Simulation summary

We ran optB86b-vdW on Pb2SSe2Sn2Te (space group #25) and found that its cell volume is 234.1 Å³ and its number of formula units Z is 1. We ran r2SCAN on Cu6GeZn6 (space group #139) and found that its cell volume (Z = 2) is 333.6 Å³. We ran r2SCAN on Al3Fe2 (space group #164) and found that its cell volume is 73.16 Å³ and its number of formula units Z is 1. We ran PET-OMat-S (machine-learned potential) on AlCu2Ta (space group #123) and found that its cell volume (Z = 1) is 56.06 Å³. When GePt4S5 (space group #166) is calculated with HSE06, the cell volume (hexagonal axes, 30 atoms) is 479.5 Å³. We ran r2SCAN on B2C18O4F12 (space group C2/c) and found that its cell volume (144 atoms) is 1937 Å³ and its volume per atom is 13.45 Å³. When Sn5Ge3O8 (space group Cm) is calculated with rev-vdW-DF2 (remark: doubtful: the cell's symmetry or starting geometry may have kept it from a lower structure), the cell volume (32 atoms) is 535.1 Å³. We ran MACE-MPA-0 (machine-learned potential) on La2MgO5Sr (space group #71) and found that its cell volume is 277.1 Å³ and its number of atoms in the cell is 18. When MgPb2Te6Zn3 (space group #25) is calculated with PET-OMat-S (machine-learned potential), the cell volume is 432.0 Å³, the number of atoms in the cell is 12 and the volume per atom is 36.00 Å³. We ran PBEsol on Ti3Sb (space group Pm-3n) and found that its cell volume (8 atoms) is 136.7 Å³. When CrN2Ti (space group #123) is calculated with PET-OMat-S (machine-learned potential), the cell volume is 36.96 Å³, the number of atoms in the cell is 4 and the volume per atom is 9.241 Å³. We ran r2SCAN+rVV10 on AlSe4Tl3 (space group #121) and found that its cell volume is 435.5 Å³, its number of atoms in the cell is 16 and its volume per atom is 27.22 Å³. We ran r2SCAN on As2LaMg2 (space group #164) and found that its cell volume (5 atoms) is 120.3 Å³ and its volume per atom is 24.06 Å³. When As2SSe2 (space group #8) is calculated with vdW-DF3-opt2, the cell volume (Z = 2) is 242.1 Å³ and the volume per atom is 24.21 Å³. When Cu2O5Ti2 (space group #2) is calculated with r2SCAN, the cell volume is 213.7 Å³ and the number of atoms in the cell is 18. When TiCuIn (space group Cmcm) is calculated with r2SCAN, the cell volume (12 atoms) is 196.6 Å³ and the volume per atom is 16.38 Å³. We ran r2SCAN on Sn2Se (space group P63/mmc) and found that its cell volume is 159.1 Å³, its number of formula units Z is 2 and its volume per atom is 26.52 Å³. We ran LDA on MgRhPdGa (space group F-43m) and found that its cell volume is 220.7 Å³ and its number of formula units Z is 4. When Nb2Si2TiZr (space group #107) is calculated with PBEsol, the cell volume is 202.9 Å³ and the number of formula units Z is 2. We ran HSE06 on La2TaNbO8 (space group Cm) and found that its cell volume is 327.2 Å³ and its number of formula units Z is 2. We ran r2SCAN on HfMg3N6TiZr (space group #5) and found that its cell volume (24 atoms) is 260.0 Å³ and its volume per atom is 10.84 Å³. When AlH2Li (space group #63) is calculated with HSE06, the cell volume is 213.8 Å³ and the number of formula units Z is 4. When Al3O6Sc (space group #146) is calculated with MACE-MPA-0 (machine-learned potential), the cell volume (hexagonal axes) is 283.4 Å³, the number of atoms in the cell is 30 and the volume per atom is 9.445 Å³. When InBi (space group F-43m) is calculated with LDA, the cell volume is 291.1 Å³, the number of formula units Z is 4 and the volume per atom is 36.39 Å³.